First-principles data

CrSbF10 [P21/c] / HSE06 hybrid DFT / theoretical least direct gap 3.13 eV / theoretical band gap with spin-orbit coupling 3.13 eV
Ni5Sn [R32], neutral Ni vacancy (next to 10 Ni and 2 Sn), 24-atom cell, Ni-rich / MACE-MPA-0 (machine-learned potential) / defect formation energy 1.1 eV